Computed values

As measured, FePt3 (isoferroplatinum, Pm-3m) has a density of 18.42 g/cm³ (calculated from X-ray cell). Within DFT-r2SCAN, FePt3 (space group I4/mmm, No. 139) is found to have a shear modulus of 80.7 GPa, a Young's modulus of 218 GPa, a Poisson ratio of 0.35, a density of 18.1 g/cm³, a hydrostatic bulk modulus of 243 GPa and a universal anisotropy index of 0.76.